Within r2SCAN, Zn6ZrHf [P-6m2, no. 187] is found to have a DOS at EF with SOC of 0.44 per eV per atom and an atomization energy per atom with SOC of 2.83 eV atom⁻¹.
Pt2Rh3La8 [C2/m, no. 12] was studied in r2SCAN, where its DOS at EF with SOC equals 0.76 per eV per atom and its atomization energy per atom with SOC equals 5.12 eV atom⁻¹.
Within r²SCAN+rVV10, NpTl2CsCl8 [P-1, no. 2] is found to have a DOS at EF with SOC of 0.51 per eV per atom.
BiMnPtO6 [P42nm] was studied in r2SCAN, where its DOS at EF with SOC equals 0.14 per eV per atom.
Ga6IrSc2 [Cmmm, no. 65] was studied in r2SCAN, where its DOS at EF with SOC equals 0.31 per eV per atom.
hexagonal Laves phase Ru2Yb was studied in r2SCAN, where its DOS at EF with SOC equals 2.35 per eV per atom.
Pt5RhSc2 [Pbam, no. 55] was studied in r2SCAN, where its DOS at EF with SOC equals 0.79 per eV per atom and its atomization energy per atom with SOC equals 5.90 eV atom⁻¹.
Al4IrYGe2 [R-3m, no. 166] was studied in r2SCAN, where its DOS at EF with SOC equals 0.25 per eV per atom.
Zn4PtMg [P6/mmm, no. 191] was studied in r2SCAN, where its DOS at EF with SOC equals 0.23 per eV per atom and its atomization energy per atom with SOC equals 2.45 eV atom⁻¹.
Ni6MnW [P4/mmm, no. 123] was studied in r2SCAN, where its DOS at EF with SOC equals 0.29 per eV per atom and its atomization energy per atom with SOC equals 4.88 eV atom⁻¹.
CoV3Ta2 [R-3m, no. 166] was studied in r2SCAN, where its DOS at EF with SOC equals 0.76 per eV per atom and its atomization energy per atom with SOC equals 5.76 eV atom⁻¹.
Within r2SCAN, Ir3Ru3Nb2 [Pmmm, no. 47] is found to have a DOS at EF with SOC of 0.80 per eV per atom and an atomization energy per atom with SOC of 6.73 eV atom⁻¹.